Computed values

crystal	symmetry	functional	remark	net magnetic moment [μB per formula unit]
Rh4Ni3	Cm	PBEsol	-	2.20
V8WGe	No. 88	r²SCAN	-	0.00
Sr2Mn3F10	No. 12	PBE+U	-	0.00
Li10Fe6V(PO4)8	No. 1	r2SCAN+U	the magnetic order is undecided	3.00
CaLaNiFeO6	No. 7	r2SCAN+U	-	5.0
Li3Sb(OH)6Cl2	No. 166	r2SCAN+rVV10	-	0.00
BiScO4	No. 13	r²SCAN	-	0.00
Co3Ag	P-6m2	WC	another spin order may be lower	4.72
Nb2Ga3	Fdd2	r²SCAN	-	0.00
Sr2FeAs2	No. 72	r2SCAN+rVV10	-	0.00
Pb3InTe4	No. 221	r²SCAN	-	0.00
IO3	No. 2	r2SCAN+D4	-	0.00
CoCu	No. 166	PBE	other calculations of this phase find no net moment	1.58
NaInBr2	No. 63	r2SCAN+rVV10	-	0.00
InAlSe3	No. 169	HSE06+D3	-	0.00
Sc2MgC	P4/nmm	r²SCAN	-	0.00